DFT results

Co₃Pt₅(110) surface (space group Cmmm), half a plane of CoPt termination above CoPt and CoPt by DFT-r2SCAN → work function Φ 4.78 eV
Sr₃MnTi₂O₉ (space group P3̄m1) by r²SCAN+U → minimum Mn–O interatomic distance 1.90 Å, minimum Ti–O interatomic distance 1.95 Å, minimum Sr–O interatomic distance 2.72 Å
monolayer MoSSe (S side down) on Ni(111) by r²SCAN+rVV10 → rigid work of separation 1.475 J m⁻², interface distance d 2.034 Å, contact work function 4.993 eV, vacuum-level shift ΔE_vac upon sheet adsorption -0.675 eV
LiCr2TiSe6 (space group P-3m1) by r²SCAN+rVV10 → mean net atomic charge of Li from Bader analysis 0.89 e, mean net atomic charge of Cr from Bader analysis 1.23 e, mean net atomic charge of Ti from Bader analysis 1.71 e, mean net atomic charge of Se from Bader analysis -0.84 e
Sr₃MgP (space group Pm3̄m) by r²SCAN+rVV10 → minimum Sr–P interatomic distance 2.95 Å, minimum Sr–Mg interatomic distance 4.17 Å
ScInO₃ (space group Pnma) by r²SCAN shifted to the HSE06 gap → long-wavelength index of refraction 2.04, high-frequency dielectric constant 4.16, real part of the complex refractive index at 589 nm 2.08, Δn (long-wavelength limit) 0.049, birefringence at 589 nm 0.051, constringence 33
HfTaRe (space group Imma) by DFT-r2SCAN → bulk elastic modulus 219 GPa
CeScS₃ (space group Pnma) by DFT-r2SCAN → bulk modulus divided by modulus of rigidity 2.04, P-wave velocity V_P 5.56 km s⁻¹, shear sound velocity 3.02 km s⁻¹, average sound velocity 3.37 km s⁻¹, Debye temperature 356 K, amorphous limit of the lattice thermal conductivity 0.81 W/mK
K₂TlSc₃F₁₂ (space group R3̄m) by r²SCAN shifted to the HSE06 gap → long-wavelength index of refraction 1.48, high-frequency dielectric constant 2.20, real part of the complex refractive index at 589 nm 1.50, Δn (long-wavelength limit) 0.049, birefringence at 589 nm 0.053, constringence 54
RhCu₈ (space group I4/mmm) by DFT-r2SCAN → T_c (μ* = 0.10) 0.00 K, T_c (μ* = 0.16) 0.00 K
NaSrCrO₄ (space group P2₁/m) by r²SCAN+U → electron effective mass for density of states calculations 13 m_e, conduction band effective density of states N_c at room temperature 1.1e+21 per cm³, energy offset of the next same-spin conduction band 0.00 eV, absolute energy difference between the majority- and minority-spin conduction band edges 0.83 eV, effective mass of holes 8.4 m_e, hole density-of-states effective mass 7.8 m_e
Y₂Hf₂O₅Se₂ (space group I4/mmm), Zr atom occupying an Y lattice site (ZrY), in the growth that favours it most by r²SCAN with HSE06 band edges → ΔE_f(q = +1) with the Fermi energy at the VBM -0.69 eV, ΔE_f(q = 0) with the Fermi energy at the VBM 1.50 eV, ΔE_f(q = -1) with the Fermi energy at the VBM 4.39 eV
ordered BaSe₀.₂₅S₀.₇₅ (space group P2/m), at 300 K by r²SCAN+rVV10 → lattice thermal conductivity κ_L 3.9 W/mK, lattice thermal conductivity without isotope scattering 3.9 W/mK, lattice thermal conductivity of a polycrystal with 100 nm grains 2.5 W/mK, lattice thermal diffusivity 3.2 mm²/s, C_V 1.21 MJ/(m³ K), heat-capacity-weighted anharmonic phonon linewidth as a percentage of frequency 2.4
InAs₀.₈₁₂₅P₀.₁₈₇₅/InAs₀.₄₃₇₅P₀.₅₆₂₅ on a (001) GaSb substrate by HSE06 + SOC → conduction band offset E_c(InAs₀.₄₃₇₅P₀.₅₆₂₅) − E_c(InAs₀.₈₁₂₅P₀.₁₈₇₅) 0.161 eV, valence band offset E_v(InAs₀.₈₁₂₅P₀.₁₈₇₅) − E_v(InAs₀.₄₃₇₅P₀.₅₆₂₅) 0.091 eV, theoretical energy gap of InAs₀.₈₁₂₅P₀.₁₈₇₅ 0.393 eV, theoretical energy gap of InAs₀.₄₃₇₅P₀.₅₆₂₅ 0.645 eV
Cr₂Co₃Ir₃ (space group Amm2) by DFT-r2SCAN → DOS at the Fermi level (SOC included) 0.77 per eV per atom, cohesive energy including spin-orbit coupling 5.07 eV atom⁻¹
SmN (space group Fm-3m) by DFT-HSE06 → S (undoped, 600 K) -223 μV K⁻¹, S (undoped, 900 K) -141 μV K⁻¹
Cu2GaBSe4 (space group I-4), temperature: 300 by Boltzmann equation in PET-MAD, on a structure that the potential relaxed and DFT didn't → average lattice thermal conductivity at room temperature from the Boltzmann transport equation with a machine-learned potential 5.00 W/mK, lattice thermal conductivity along the most conductive direction at room temperature from the Boltzmann transport equation with a machine-learned potential 5.43 W/mK, LTC in the most thermally resistive direction at room temperature from the phonon Boltzmann equation with MLIP force constants 4.79 W/mK, max-to-min anisotropy ratio of the phonon thermal conductivity at room temperature from BTE calculations with a machine-learned force field 1.14, isotopically pure mean κ_L at room temperature (MLIP, BTE) 5.11 W/mK, average phonon linewidth-to-frequency ratio at room temperature from the Boltzmann transport equation with a machine-learned interatomic potential 1.97 %
Ra₂CdMoO₆ (space group Fm3̄m) by DFT-r2SCAN → electron effective mass for density of states calculations 3.8 m_e, conduction band effective density of states N_c at room temperature 1.9e+20 per cm³, energy difference between the first and second conduction bands 0.49 eV, effective mass of holes 0.96 m_e, hole density-of-states effective mass 8.6 m_e, effective DOS N_v (T = 300 K) 6.3e+20 per cm³
ML WSi₂N₄ supported on 1T-TaSe₂ by r²SCAN+rVV10 → rigid work of separation 0.307 J m⁻², interface distance d 3.35 Å, contact work function 4.82 eV
NaAlSeS (space group C2) by PET-OMat-S (machine-learned potential) → average volume per atom 24.8 Å³ per atom
Hg₃Se₂Cl₂ (space group I2₁3) by DFT-r2SCAN → powder d_eff 0.65 pm/V, d_max for E(2ω) ∥ E(ω) 0.89 pm/V, refractive index (RI) 2.351, Miller's rule coefficient Δ 0.007 pm/V
HfPdAu₆ (space group C2/m) by DFT-r2SCAN → R(450 nm) 52 %, R(550 nm) 51 %, R(633 nm) 51 %, R(650 nm) 52 %
CaZnOS (space group Pnma), at 300 K by DFT-r2SCAN → cutoff frequency for 50% of the phonon heat transport in 100 nm grains 78 cm^-1, cutoff frequency for 90% of the phonon heat transport in 100 nm grains 197 cm^-1
PbGeSi (space group P1̄) by DFT-r2SCAN → average volume per atom 27.1 Å³ per atom